AgGa2Sc (Pnma) by r²SCAN → mean Bader basin volume (Sc) 12.2 Å³, mean Bader basin volume (Ag) 20.7 Å³, mean Bader basin volume (Ga) 18.5 Å³
Co4Hf3Mg (R-3m) by r²SCAN → mean Bader basin volume (Mg) 5.3 Å³, mean Bader basin volume (Hf) 14.0 Å³, mean Bader basin volume (Co) 18.5 Å³
La2ScTiS6 (P21/c) by r²SCAN → mean Bader basin volume (La) 20.6 Å³, mean Bader basin volume (Sc) 9.9 Å³, mean Bader basin volume (Ti) 9.8 Å³, mean Bader basin volume (S) 26.8 Å³
SmMn4Al8 (I4/mmm) by r²SCAN → mean Bader basin volume (Sm) 18.3 Å³, mean Bader basin volume (Mn) 18.1 Å³, mean Bader basin volume (Al) 14.2 Å³
Co10CrFe4Ge5 (R-3m) by r²SCAN → mean Bader basin volume (Cr) 9.8 Å³, mean Bader basin volume (Fe) 10.3 Å³, mean Bader basin volume (Co) 11.3 Å³, mean Bader basin volume (Ge) 13.4 Å³
SrGdAgS3 (C2/m) by r²SCAN → mean Bader basin volume (Ag) 20.7 Å³, mean Bader basin volume (Sr) 19.0 Å³, mean Bader basin volume (Gd) 16.5 Å³, mean Bader basin volume (S) 28.5 Å³
Sr2Pt9Al16 (Immm) by r²SCAN → mean Bader basin volume (Sr) 17.8 Å³, mean Bader basin volume (Pt) 34.3 Å³, mean Bader basin volume (Al) 7.2 Å³
Cl4OPaRb (C2/m) by r2SCAN+rVV10 → mean Bader basin volume (Rb) 27.1 Å³, mean Bader basin volume (Pa) 17.2 Å³, mean Bader basin volume (O) 16.6 Å³, mean Bader basin volume (Cl) 31.8 Å³
Y3Zn8 (Immm) by r²SCAN → mean Bader basin volume (Y) 16.5 Å³, mean Bader basin volume (Zn) 19.9 Å³
GeLaMnO5 (P-1) by r2SCAN+U → mean Bader basin volume (La) 17.9 Å³, mean Bader basin volume (Mn) 8.1 Å³, mean Bader basin volume (Ge) 7.8 Å³, mean Bader basin volume (O) 13.6 Å³
In3MgPt2Sr2 (Cm) by r²SCAN → mean Bader basin volume (Sr) 19.9 Å³, mean Bader basin volume (Mg) 9.2 Å³, mean Bader basin volume (Pt) 32.1 Å³, mean Bader basin volume (In) 27.7 Å³
ordered SrMg0.5Zn1.5In2 (P-4m2) by r²SCAN → mean Bader basin volume (Sr) 20.9 Å³, mean Bader basin volume (Mg) 8.3 Å³, mean Bader basin volume (Zn) 22.8 Å³, mean Bader basin volume (In) 31.9 Å³
CuPd6Zr (P4/mmm) by r²SCAN → mean Bader basin volume (Zr) 12.1 Å³, mean Bader basin volume (Pd) 16.2 Å³, mean Bader basin volume (Cu) 11.8 Å³
NiO8P2Pb2 (P21/c) by r2SCAN+U → mean Bader basin volume (Pb) 22.0 Å³, mean Bader basin volume (Ni) 8.9 Å³, mean Bader basin volume (P) 2.8 Å³, mean Bader basin volume (O) 14.4 Å³
CuO8TmW2 (P2/c) by r²SCAN → mean Bader basin volume (Tm) 12.2 Å³, mean Bader basin volume (Cu) 10.9 Å³, mean Bader basin volume (W) 9.1 Å³, mean Bader basin volume (O) 12.7 Å³
MgPt6Sb (P4/mmm) by r²SCAN → mean Bader basin volume (Mg) 5.0 Å³, mean Bader basin volume (Pt) 17.8 Å³, mean Bader basin volume (Sb) 14.5 Å³
AgCl6MgMn (P-31c) by r2SCAN+U → mean Bader basin volume (Ag) 18.2 Å³, mean Bader basin volume (Mg) 5.5 Å³, mean Bader basin volume (Mn) 10.1 Å³, mean Bader basin volume (Cl) 27.8 Å³
CeCuFrS3 (Cmcm) by r2SCAN+rVV10 → mean Bader basin volume (Fr) 40.4 Å³, mean Bader basin volume (Ce) 18.2 Å³, mean Bader basin volume (Cu) 13.6 Å³, mean Bader basin volume (S) 30.0 Å³
Ba2O6PbZr (Fm-3m) by r²SCAN → mean Bader basin volume (Ba) 23.1 Å³, mean Bader basin volume (Pb) 12.9 Å³, mean Bader basin volume (Zr) 9.8 Å³, mean Bader basin volume (O) 14.0 Å³
La6P2Se3Si (C2/m) by r2SCAN+rVV10 → mean Bader basin volume (La) 23.1 Å³, mean Bader basin volume (Si) 35.0 Å³, mean Bader basin volume (P) 32.7 Å³, mean Bader basin volume (Se) 34.0 Å³
GeIn3Pd12 (P4/mmm) by r²SCAN → mean Bader basin volume (Pd) 16.1 Å³, mean Bader basin volume (In) 14.6 Å³, mean Bader basin volume (Ge) 13.5 Å³
C4H8N2O2S (P-1) by r2SCAN+rVV10 → mean Bader basin volume (C) 9.3 Å³, mean Bader basin volume (H) 5.4 Å³, mean Bader basin volume (O) 15.2 Å³, mean Bader basin volume (N) 9.8 Å³, mean Bader basin volume (S) 24.9 Å³
Ge2Ni5Y (Immm) by r²SCAN → mean Bader basin volume (Y) 14.6 Å³, mean Bader basin volume (Ni) 13.1 Å³, mean Bader basin volume (Ge) 15.1 Å³
Al3Ge2Hf3Ru (P-62m) by r²SCAN → mean Bader basin volume (Hf) 15.1 Å³, mean Bader basin volume (Ru) 31.2 Å³, mean Bader basin volume (Al) 8.1 Å³, mean Bader basin volume (Ge) 25.7 Å³